Computed values

| crystal | space group | case | functional | remark | result |
|---|---|---|---|---|---|
| Ni3Co | P6_3/mmc, #194 | (0001) plane strained biaxially by +2.4% | PBEsol+DMFT | - | Sommerfeld coefficient γ 98.28 mJ/(mol K²) |
| AuInSn2 | Cmcm, #63 | - | r2SCAN meta-GGA | - | E_hull 108 meV/atom; cohesive energy (E_coh) 3.13 eV per atom; total DOS at the Fermi energy 0.40 per eV per atom; band-structure Sommerfeld coefficient γ_band 3.80 mJ/(mol K²); density 9.01 g/cm^3; DFT+SOC formation energy -0.052 eV per atom |
| TiPd4Cu5 | P-1, #2 | - | r2SCAN meta-GGA | - | E_hull 52 meV/atom; cohesive energy (E_coh) 4.31 eV per atom; total DOS at the Fermi energy 0.41 per eV per atom; band-structure Sommerfeld coefficient γ_band 9.7 mJ/(mol K²); density 9.89 g/cm^3 |
| Sr2CuAu4Zn3 | P-4m2, #115 | - | r2SCAN meta-GGA | - | E_hull 43 meV/atom; cohesive energy (E_coh) 3.06 eV per atom; total DOS at the Fermi energy 0.43 per eV per atom; band-structure Sommerfeld coefficient γ_band 10.2 mJ/(mol K²); density 9.69 g/cm^3; DFT+SOC formation energy -0.507 eV per atom |
| amorphous Ti-Ca-Si-W (24 at.% Ca, 12 at.% Si and 6 at.% W, balance Ti) | - | - | r2SCAN meta-GGA | a learned potential made the glass; the alloy has partly unmixed | phonon entropy Sph (T = 300 K) 3.90 k_B per atom; zero-point vibrational energy (ZPVE) 33.6 meV/atom |
| LaCu2Sn2 | I4/mmm, #139 | - | r2SCAN meta-GGA | - | E_hull 19 meV/atom; cohesive energy (E_coh) 4.13 eV per atom; total DOS at the Fermi energy 0.30 per eV per atom; band-structure Sommerfeld coefficient γ_band 3.50 mJ/(mol K²); density 7.69 g/cm^3; DFT+SOC formation energy -0.483 eV per atom |
| Pu2(CN2)3 | C2/m, #12 | - | r2SCAN meta-GGA | - | heat capacity Cv at 50 K 41 J/(mol K); heat capacity Cv at 100 K 94 J/(mol K); heat capacity Cv at 200 K 154 J/(mol K); heat capacity Cv at 298 K 185 J/(mol K); heat capacity Cv at 600 K 228 J/(mol K); heat capacity Cv at 1000 K 251 J/(mol K) |
| SnP3 | R-3m, #166 | element: Sn | r²SCAN+rVV10, harmonic, at constant volume | - | r²SCAN-calculated harmonic lattice heat capacity Cv at 298 K 88.0 J/(mol K) |